Simulation summary

Compound; Space group; Case; Functional; Remark; Result
CsTl2LaCl6; R3, No. 146; -; r2SCAN+rVV10; -; "Cs 5p electron count per atom (filled states) 6.0; occupied Cs 5p band center relative to the valence band maximum -6.50 eV; Tl 6s electron count per atom (filled states) 2.0; occupied Tl 6s band center relative to the valence band maximum -2.82 eV; Tl 6p electron count per atom (filled states) 0.7; La 5d electron count per atom (filled states) 1.5"
Sm2Co17H3; R-3m, No. 166; -; DFT (r2SCAN); -; "Sm 5d electron count per atom (filled states) 2.5; mean energy of the filled samarium 5d states measured from the Fermi level -3.07 eV; Co 3d electron count per atom (filled states) 7.8; mean energy of the filled cobalt 3d states measured from the Fermi level -2.72 eV; H 1s electron count per atom (filled states) 1.2; mean energy of the filled hydrogen 1s states measured from the Fermi level -7.28 eV"
SrBiOsO6; P-31c, No. 163; -; DFT (r2SCAN); -; ΔHf -1.64 eV/atom
RbHgPd2F8; P-1, No. 2; -; DFT (r2SCAN); -; "hull distance 82 meV atom⁻¹; atomisation energy per atom 3.10 eV/atom; theoretical density 5.44 g/cc; formation energy E_f calculated with spin–orbit coupling (SOC) -1.726 eV/atom"
buetschliite-type K2Mn(SeO3)2; -; -; r2SCAN+U; -; "phonon free energy Fph(50 K) 56 meV atom⁻¹; phonon free energy Fph(100 K) 53 meV atom⁻¹; phonon free energy Fph(200 K) 38 meV atom⁻¹; phonon free energy Fph(298 K) 15 meV atom⁻¹; phonon free energy Fph(600 K) -94 meV atom⁻¹; phonon free energy Fph(1000 K) -295 meV atom⁻¹"
La2Mn2Ge2N; C2/m, No. 12; -; DFT (r2SCAN); -; "theoretical density 6.61 g/cc; decomposition energy (negative if stable) -5 meV atom⁻¹; atomisation energy per atom 4.75 eV/atom; total DOS at the Fermi energy 0.23 per eV per atom"
Bi3AuSe2; Cmmm, No. 65; -; r2SCAN+rVV10; -; interlayer slip barrier per unit area 2.69 meV Å⁻²
KYF4; P31; -; DFT (r2SCAN); -; incompressibility 55 GPa
Sc4CNO2; I4/mmm; Y substituting for Sc (next to 1 C, 1 N and 4 O), 1 in 16; GAM; -; mean density of states in a window of roughly ±0.4 eV centred on EF 0.216 states/eV per atom
K4AuBr2Cl; P2/m, No. 10; -; r2SCAN+rVV10; -; "b-axis hole effective mass 0.93 m_e; mh* (4° from a) 8.6 m_e"
CdO(100) (Fm-3m) deposited on RbBr(100) (Fm-3m); -; -; r2SCAN+rVV10; -; "interface separation energy 0.39 J/m2; shortest interatomic distance across the interface 3.01 Å; interface dipole 1.11 eV"
Mg2Ga; P-62c, No. 190; -; DFT (r2SCAN); -; "superconducting gap Δ 0.074 meV; London length λL 57 nm; coherence length 1300 nm; electronic specific heat coefficient γ including electron-phonon enhancement 3.0 mJ/(K² mol of formula units); spin-summed density of states at the Fermi energy 0.29 per eV per atom; free-carrier plasma frequency 4.2 eV"
GaSnSe2; I4/mcm, No. 140; Mössbauer hyperfine parameters of 119Sn; r2SCAN+rVV10; -; "Sn isomer shift relative to CaSnO3 or SnO2 3.43 mm/s; QS(Sn) 2.81 mm/s; Vzz(Sn) -33.9 ×10²¹ V/m²; EFG asymmetry parameter η at the Sn site 0.00"
NbPS; Immm, No. 71; -; DFT (r2SCAN); -; ΔHf -0.96 eV/atom
Zn4Ga5Al2; Immm, No. 71; -; DFT (r2SCAN); -; "real permittivity ε′ at 633 nm -47; ε2 at 633 nm 37"
Li3BN2; P21/c, No. 14; N-site O (O_{N}), Wyckoff position 4e (0.49, 0.2, 0.13), at the chemical potential limit most favorable to the defect; r2SCAN with HSE06 band edges; -; midgap formation energy 0.80 eV
Ti2Pt2GaBi; I-42d, No. 122; -; r2SCAN with spin–orbit coupling; -; "hole-band spin splitting 0.00 meV; conduction-band spin splitting Δc 0.00 meV"
Sr2PtSnO6; P21/c, No. 14; -; DFT (r2SCAN); -; "band-gap shift per unit pressure 25.0 meV/GPa; theoretical change in band gap per unit volumetric strain -4.21 eV; theoretical hydrostatic deformation potential of the lowest direct gap (dE/d ln V) -4.21 eV; bulk modulus B 168 GPa"
C10H18I2O4Sn; C2/c, No. 15; -; hybrid DFT (HSE06); -; theoretical bandgap energy 4.73 eV
C6H7NS; Pc, No. 7; -; r2SCAN+rVV10; -; incompressibility 15 GPa
ordered ZrHfSi0.25Ge0.75; I4mm, No. 107; -; DFT (r2SCAN); -; lowest q = 0 optical phonon frequency ν_opt (minus sign if imaginary) 60.89 1/cm
Sn3S4; C2/m, No. 12; -; r2SCAN with spin–orbit coupling; The undoped crystal's own electrons and holes change the coefficient by 10 μV/K or more up to 10¹⁸ per cm³ at 600 K and up to 10¹⁹ at 900 K, and the second set's often at heavier doping and lower temperature too. Those values, of which some even have their sign reversed, hang on the gap, and on giving electrons and holes the same relaxation time. r2SCAN usually makes a gap too narrow. HSE06 gives these bands a gap of 0.73 eV; "S (undoped, highest-σ direction, 300 K) -225 μV/K; S (undoped, highest-σ direction, 600 K) -168 μV/K; S (undoped, highest-σ direction, 900 K) -139 μV/K; intrinsic Seebeck coefficient along the second most conductive axis at room temperature -308 μV/K; intrinsic Seebeck coefficient along the second most conductive axis at 600 K -128 μV/K; intrinsic Seebeck coefficient along the second most conductive axis at 900 K -74 μV/K"
Bi3Se4(0001) (R-3m) deposited on BN(110) (F-43m); -; -; r2SCAN+rVV10; this method failed a lab check: work of separation; interface separation energy 0.268 J/m2
KMgBi; P4/nmm, No. 129; -; DFT (r2SCAN); -; band gap temperature coefficient near 300 K at fixed lattice (r2SCAN phonons) -0.269 meV/K
K2CN2; C2/m, No. 12; -; hybrid DFT (HSE06); -; mean atomic volume 18.3 Å^3/atom
Hf3IrPd2Al3; P-62m, No. 189; -; DFT (r2SCAN); -; "real permittivity ε′ at 633 nm 1.5; ε2 at 633 nm 27"
HgCdSnSe4; I-4; -; r2SCAN+rVV10; -; electron effective mass 0.12 m_e
SrSn2I6; C2/m; -; r2SCAN+rVV10 shifted to the HSE06 gap; -; "refractive index extrapolated to infinite wavelength 2.35; ε∞ 5.53; n(589 nm) 2.54; long-wavelength birefringence 0.066; birefringence at 589 nm 0.091; Abbe's number 8.5"
Ba3Sc2Sb4; C2/m; -; r2SCAN+rVV10; -; "Vzz(Sc) -2.64 ×10²¹ V/m²; EFG asymmetry parameter η at the Sc site 0.27; abs(CQ) for Sc 14.0 MHz; highest-frequency Sc NQR line 2.99 MHz"
RuIn3; P42/mnm, No. 136; uniaxially strained by -2.4% along [100]; hybrid DFT (HSE06); -; mean atomic volume 22.1 Å^3/atom
Ba3Pd3In8; Immm; -; DFT (r2SCAN); -; "optical reflectivity R at 450 nm 57 %; optical reflectivity R at 550 nm 55 %; optical reflectivity R at 633 nm 57 %; optical reflectivity R at 650 nm 58 %"
YbAtF; P4/nmm, No. 129; -; r2SCAN+rVV10; -; mean atomic volume 25.3 Å^3/atom